First-principles data

| Formula | Space group | Case | Method | Remark | Result |
|---|---|---|---|---|---|
| rhombohedral K$_2$CeW$_3$O$_{12}$ | R$\bar{3}$m, rhombohedral | - | r2SCAN shifted to the HSE06 gap | - | long-wavelength index of refraction 2.11; electronic part of the relative permittivity (ε$_{el}$) 4.44; optical constant n at 589 nm 2.21; Δn(λ → ∞) 0.070; birefringence value (Δn) at λ = 589 nm 0.081; Abbe coefficient 15 |
| film of V$_2$C(110) [Pbcn] on ZrS$_3$(001) [P2$_1$/m] | - | - | r2SCAN+rVV10 | this method failed a lab check: work of separation | work of separation W$_{sep}$ 4.36 J m⁻² |
| Mg5In4 | I4/mmm | - | r²SCAN | - | reflectance at 450 nm 88 %; reflectance at 550 nm 87 %; reflectance at 633 nm 87 %; reflectance at 650 nm 86 % |
| monoclinic TiTaO$_4$ | P2$_1$/c, monoclinic | - | MACE-MPA-0 (machine-learned potential) | - | V/N 11 A^3/atom |
| RbLiCl2 | Cmcm | (100) surface, 6.1 Å film | HSE06 | - | calculated E$_g$^dir 5.600 eV |
| tetragonal Sr$_2$LaBiAlO$_4$ | P4/nmm, tetragonal | wavelength: 633, thickness: 10 | PBEsol | - | CIELAB a* 3; b* (yellowness/blueness) -15; chroma √(a*² + b*²) 15; solar absorption efficiency of a flat surface 57 %; luminous transmittance in daylight (10 nm film) 88 %; photon-energy span of the hyperbolic band 1.48 eV |
| cubic Ho$_4$RhIn | F$\bar{4}$3m, cubic | - | r²SCAN | - | ħω_p 1.21 eV; Fermi velocity v$_F$ (rms) 1.91 ×10⁵ m/s; ρ·λ 69.3 ×10⁻¹⁶ Ω m² |
| rhombohedral ScZnAlO$_4$ | R3m, rhombohedral | -2.4% uniaxial strain along [0001] | PBEsol | - | V/N 11 A^3/atom |
| orthorhombic Mg$_{14}$AlCrO$_{16}$ | Pmmm, orthorhombic | - | HSE06 | - | largest unsigned sphere-projected magnetic moment among chromium sites 3.56 μ_B |
| rhombohedral Y$_3$MgRh$_8$ | R3m, rhombohedral | - | r²SCAN | - | imaginary part of the interband dielectric function at 3 eV 13; imaginary part of the interband dielectric function at 5 eV 7.4 |
| trigonal MgZn$_3$S$_3$Te | P3m1, trigonal | - | PBEsol | - | formation enthalpy -0.8 eV/atom |
| orthorhombic Ca$_2$Al$_2$O$_5$ (C2A) | Fmmm, orthorhombic | - | r²SCAN | - | O a-axis RMS displacement at 298 K 0.075 Å; rms displacement of O along the b axis at 298 K 0.080 Å; root-mean-square displacement of oxygen along the c axis at 298 K 0.074 Å |